Calculated properties

| Compound | Space group | Case | Method | Result |
|---|---|---|---|---|
| tetragonal CaMg$_{6}$O$_{8}$V | P4/mmm, No. 123 | - | r2SCAN+U and HSE06 | strongest IR peak position 312 cm⁻¹; infrared intensity I$_{IR}$ of the strongest IR-active phonon 4607 km/mol; total intensity of the IR-active modes 9876 km/mol; highest infrared-active longitudinal optical mode frequency 724 cm⁻¹ |
| monoclinic Pb$_{4}$SSe$_{2}$Te | P2/m, No. 10 | under biaxial strain of +1.6% in the (001) plane | r2SCAN | strain energy 3.325 meV per atom; average in-plane stress (tensile positive) 1.096 GPa |
| trigonal Ag$_{2}$Br$_{9}$Cs$_{3}$Sr | P-3m1, No. 164 | - | r2SCAN+rVV10 | density of states at the Fermi energy 0.30 per eV per atom |
| orthorhombic GaGe$_{5}$NiY$_{2}$ | Amm2, No. 38 | - | r2SCAN | B$_{0}$ 89 GPa |